Computed values

r²SCAN predicts that cubic Sr2GaTcO6 [Fm-3m, #225] has an imaginary part of the interband dielectric function at 0.5 eV of 1.2, an imaginary part of the interband dielectric function at 0.75 eV of 0.24, an imaginary part of the interband dielectric function at 1 eV of 0.03, an imaginary part of the interband dielectric function at 1.25 eV of 0.00, an imaginary part of the interband dielectric function at 1.5 eV of 0.00 and an imaginary part of the interband dielectric function at 2 eV of 0.03.
r2SCAN+rVV10 predicts that monoclinic LuCl3 [C2/m, #12] has a lutetium 5d occupation number per atom of 1.7, a lutetium 4f occupation number per atom of 14, an occupied Lu 4f band center relative to the valence band maximum of -2.61 eV, a chlorine 3p occupation number per atom of 5.4 and an occupied Cl 3p band center relative to the valence band maximum of -1.38 eV.
r²SCAN predicts that Mg2Si5N8 [Cc] has a NN Si–N separation of 1.69 Å and a NN Mg–N separation of 2.08 Å.
r2SCAN with HSE06 band edges gives K vacancy in K2TiO3 [Cmcm] (in the growth that favours it most) (remark: further charges may be stable) a ΔEf(q = 0) with the Fermi energy at the VBM of 1.53 eV and a ΔEf(q = -1) with the Fermi energy at the VBM of 2.51 eV.
r²SCAN gives the (012) surface of K2TiMoN4 [Pca21] (remark: may be polar) a surface energy of 1.13 J/m2.
r2SCAN+rVV10 predicts that triclinic C18H20N6O6 [P-1, #2] has a hull distance of 340 meV/atom, an energy of cohesion of 4.78 eV per atom and a density ρ of 1.54 g/cc.
r2SCAN and r2SCAN+rVV10 predicts that orthorhombic Ca3Te2Se [Immm, #71] has a high-frequency dielectric constant of 5.69, an ε_ionic of 6.00, a n of 2.39, an optical anisotropy Δn of 0.005, a R (below Eg) of 0.167 and an electronic polarizability volume of 26.1 Å³ per formula unit.
r2SCAN+rVV10 gives triclinic C30H22N2S6 [P-1, #2] a density-of-states mass of conduction electrons of 2.1 m₀, a NC (300 K) of 7.7e+19 cm^-3, a CB1–CB2 separation of 1.41 eV, a mh of 3.6 m₀, a mh* (DOS) of 3.4 m₀ and a valence-band effective DOS at 300 K of 1.6e+20 cm^-3.
r²SCAN gives tetragonal BaLa5In4 [P4/mmm, #123] a reflection dip wavelength λ_dip of 600 nm and a reflectivity at the bottom of the spectral dip of 55 %.
r2SCAN+rVV10 predicts that orthorhombic Cs2PaSe3 [Cmcm, #63] has a magnetic moment on the protactinium atom of 0.80 Bohr magnetons.
r²SCAN gives hexagonal DyFe2Co3 [P6_3mc, #186] (remark: 4f moments left out) a max. atomic moment of 3.21 Bohr magnetons, a Js of 1.44 T, a magnitude of the spin polarisation of the Fermi-level density of states of 74 % and an energy of the lowest non-ferromagnetic order relative to the ferromagnetic state of 222 meV per magnetic atom.
r²SCAN predicts that orthorhombic MoN [Pnma, #62] has an elastic modulus c44 of 175 GPa, an elastic modulus c55 of 256 GPa and an elastic modulus c66 of 290 GPa.
r2SCAN+U predicts that MgFeF4 [Cmmm] has an EFG tensor eigenvalue Vzz for Mg of 1.29 ×10²¹ V/m², a ηQ(Mg) of 0.76, an abs(CQ) for Mg of 6.23 MHz, a highest nuclear quadrupole resonance frequency of magnesium of 1.71 MHz, an EFG tensor eigenvalue Vzz for Fe of 19.4 ×10²¹ V/m² and a ηQ(Fe) of 0.11.
r2SCAN+U predicts that triclinic SrCaMn(PO4)2 [P-1, #2] has an elastic modulus c11 of 116 GPa, an elastic modulus c12 of 52.6 GPa, an elastic modulus c13 of 60.4 GPa, an elastic modulus c22 of 150 GPa, an elastic modulus c23 of 58.1 GPa and an elastic modulus c33 of 136 GPa.
GGA-PBEsol gives monoclinic Ga11SiP4As6Sb2 [Cm, #8] a calculated energy gap between occupied and unoccupied states of 0.000 eV.
r2SCAN+rVV10 gives orthorhombic LiCa2PaS5 [Cmc2_1, #36] an average Bader volume of Li of 3.5 Å^3, an average Bader volume of Ca of 14.2 Å^3, an average Bader volume of Pa of 18.9 Å^3 and an average Bader volume of S of 34.1 Å^3.